Calculations on PaH3F9 (No. 9) with r2SCAN+rVV10 yield a total spin mag. moment incl. SO coupling of 1.00 μB per formula unit.
With r2SCAN+U, we obtain for Li2MnV(PO4)2(OH)2 (No. 2) an average net Bader charge per Li atom of 0.91 e, an average net Bader charge per Mn atom of 1.91 e, an average net Bader charge per V atom of 2.07 e, an average net Bader charge per H atom of 0.62 e, an average net Bader charge per P atom of 3.88 e and an average net Bader charge per O atom of -1.48 e.
Calculations on Ca3AsClBr2 (No. 123) with MS2 yield a mean atomic volume of 29 Å³ per atom.
With DFT (r2SCAN), we obtain for PdPtZn6 (No. 123) a volume-specific absorption cross-section σ_abs/V of a small sphere in H₂O (400–700 nm) of 24 μm²/μm³ and a volume-specific absorption cross-section σ_abs/V of a small sphere in H₂O (700–1350 nm) of 1.6 μm²/μm³.
With DFT (r2SCAN), we obtain for Zr2NiP (No. 11) a Zr-projected mean phonon frequency of 163 cm⁻¹, a Ni-projected mean phonon frequency of 184 cm⁻¹ and a P-projected mean phonon frequency of 297 cm⁻¹.
Calculations on hole carriers in RbNaMgP2O7 (No. 36) with HSE06 with spin–orbit coupling yield a maximum power factor per unit relaxation time (PF/τ) at 300 K of 16 ×10¹⁰ W/(m K² s), a maximum power factor per unit relaxation time (PF/τ) at 600 K of 19 ×10¹⁰ W/(m K² s) and a maximum power factor per unit relaxation time (PF/τ) at 900 K of 21 ×10¹⁰ W/(m K² s).
With r2SCAN+rVV10, we obtain for WS2 (0001) grown on tetragonal BaTiO3 (100) a work of separation of 0.489 J/m², a shortest interfacial contact distance of 2.85 angstrom and a dipole-induced potential shift at the interface of -0.321 eV.
Calculations on InSn2Bi (No. 139) with r2SCAN+rVV10 yield a ρλ along the worst axis of 8.64 ×10⁻¹⁶ Ω m².
Calculations on Sr3Al4Ge2 (P-62m) with DFT (r2SCAN) yield a computed Eg of 0.0 eV.
With DFT (r2SCAN), we obtain for Mg5Ag6Ge (No. 71) a ρλ along the worst axis of 17.1 ×10⁻¹⁶ Ω m².
With r2SCAN+rVV10, we obtain for Sr2Y2Bi2P (I4/mmm) a partial DOS of Sr 4d states at EF per eV and Sr atom of 0.59, a partial DOS of Y 4d states at EF per eV and Y atom of 1.21, a partial DOS of Bi 6s states at EF per eV and Bi atom of 0.025, a partial DOS of Bi 6p states at EF per eV and Bi atom of 0.063 and a partial DOS of P 3p states at EF per eV and P atom of 0.081.
With r2SCAN+D3(BJ)-ATM, we obtain for Sr3Bi2Se6 (No. 166) (-1% uniaxial strain along [1-100]) a strain energy Es of 0.577 meV per atom and a σ (uniaxial, tension positive) of -0.620 GPa.
Calculations on Rb2CaCd2Te4 (C2/m) with DFT-PBEsol yield an ε(0) of 12.
Calculations on hole carriers in Ba3SrTa2O9 (No. 194) with HSE06 with spin–orbit coupling yield a thermoelectric power at 300 K and a carrier density of 1e+18 cm⁻³ of 643 uV/K, a thermoelectric power at 300 K and a carrier density of 1e+19 cm⁻³ of 445 uV/K, a thermoelectric power at 300 K and a carrier density of 1e+20 cm⁻³ of 250 uV/K and a thermoelectric power at 300 K and a carrier density of 1e+21 cm⁻³ of 78 uV/K.
With hybrid DFT (HSE06), we obtain for TiPN3 (No. 2) a computed Eg of 1.6 eV.
Calculations on Nb3V2Mn7 (No. 123) with DFT (r2SCAN) yield a shear modulus G of 70 GPa and a Young's modulus E of 174 GPa.